* Sr$_{5}$Ag$_{2}$Sn [I4/mcm, #140]: r2SCAN shear modulus 13.8 GPa, Young's modulus 35.3 GPa, Poisson ratio 0.28, density 4.43 g/cm³, hydrostatic bulk modulus 26.5 GPa, universal anisotropy index 0.58
* La$_{6}$MoO$_{12}$ [R$\bar{3}$, #148]: r2SCAN strongest infrared line 311 cm-1, strongest infrared line's intensity 6920 km/mol, total infrared intensity 23177 km/mol, highest polar longitudinal frequency 632 cm-1
* HgCd3S2Se2 [R3m]: PET-MAD-S 1.6 (machine-learned potential) formation energy -0.54 eV per atom
* Y$_{6}$Se$_{5}$S [C2/m, #12]: r2SCAN elastic constant (C46) 25.4 GPa
* Ti5GaAl4 [P4/mmm]: r2SCAN states at the Fermi level per eV per atom of its element (Ti 3d) 1.22, states at the Fermi level per eV per atom of its element (Ga 4s) 0.009, states at the Fermi level per eV per atom of its element (Ga 4p) 0.16, states at the Fermi level per eV per atom of its element (Al 3p) 0.18
* Rb$_{2}$PbHfS$_{4}$ [C2/c, #15]: r2SCAN+rVV10 energy above hull 0.0 meV/atom, cohesive energy 4.45 eV/atom, density 5.36 g/cm³, formation energy with spin-orbit coupling -1.446 eV/atom
* Na5BiTe4 [Immm]: r2SCAN with spin–orbit coupling valence spin splitting 0.00 meV, valence spin splitting coefficient α 0.00 eV Å, conduction spin splitting 0.00 meV, conduction spin splitting coefficient α 0.00 eV Å
* GaP, Si$_{Ga}$: HSE06 (remark: shallow levels aren't counted) only stable charge 1 e
* LaNiAuSi2 [I-4m2]: r2SCAN (remark: metallic, and in good metals electrons carry most of the heat) bulk over shear modulus 2.01, longitudinal sound speed 4.98 km/s, transverse sound speed 2.72 km/s, mean sound speed 3.03 km/s, Debye temperature 345 K, minimum lattice thermal conductivity 0.85 W/(m K)
* BGe$_{2}$As [I$\bar{4}$2d, #122]: HSE06 theoretical band gap 0.66 eV
* BaAu$_{4}$Si [Cmcm, #63]: r2SCAN reflectance (450 nm) 54 %, reflectance (550 nm) 59 %, reflectance (633 nm) 63 %, reflectance (650 nm) 64 %
* monoclinic HfO2 [P21/c], C on O's site next to W on Hf's site: PBE0 (remark: the host may rearrange around C_O–W_Hf(+4); C_O–W_Hf can rearrange into a lower defect) transition level above valence band (+4/+2) 2.60 eV